First-principles data

We ran r2SCAN+U on Li₃Ni₅O₁₀ in P1 and found that its magnetic moment is 0.00 μB per formula unit.